Calculated properties

Q: What does DD-RSH-CAM give for tetragonal KAlTe₂ [I4/mcm, tetragonal]?
A: The theoretical band gap by DD-RSH-CAM is 2.98 eV.

Q: What does r2SCAN+rVV10 give for tetragonal Ca₁₀Bi₄O₃ [I4/mmm, tetragonal]?
A: The nearest neighbours (Ca–O) is 2.33 Å and the nearest neighbours (Ca–Bi) is 3.21 Å.

Q: What does r²SCAN give for rhombohedral Sc₄CoCu₂Zn [R-3m, rhombohedral]?
A: The quadrupole coupling size (Cu) is 2.70 MHz, the highest NQR line (Cu) is 1.35 MHz, the field gradient Vzz (Zn) is -0.40 ×10²¹ V/m², the field gradient's asymmetry (Zn) is 0.00, the quadrupole coupling size (Zn) is 1.19 MHz and the highest NQR line (Zn) is 0.358 MHz.

Q: What does r²SCAN give for trigonal La₆FeGe₂S₁₄ [P3, trigonal]?
A: The electrons per atom (filled shells, La 5d) is 1.7, the electrons per atom (filled shells, La 4f) is 0.2, the band centre from the valence band top (filled shells, La 4f) is -2.31 eV, the electrons per atom (filled shells, Fe 3d) is 6.3, the band centre from the valence band top (filled shells, Fe 3d) is -3.19 eV and the electrons per atom (filled shells, Ge 4s) is 1.1.

Task: estimate the r²SCAN result for hexagonal BaSnGe₃O₉ [P-6c2, hexagonal].
Answer: elastic constant (C11) 151 GPa, elastic constant (C12) 65.9 GPa, elastic constant (C13) 79.0 GPa, elastic constant (C33) 186 GPa and elastic constant (C44) 40.3 GPa

Task: estimate the r2SCAN+rVV10 result for monoclinic CsAlP₂Se₂S₅ [C2, monoclinic].
Answer: mean electron effective mass 1.20 m_e

Task: estimate the rVV10 result for a 2D form of monoclinic LiZnCl₃ [C2/m, monoclinic] (1-layer).
Answer: surface ionization energy 8.0 eV

Q: What does r²SCAN give for orthorhombic BaY₂O₄ (barium yttrium oxide) [Pnma, orthorhombic]?
A: The theoretical band gap is 3.9 eV.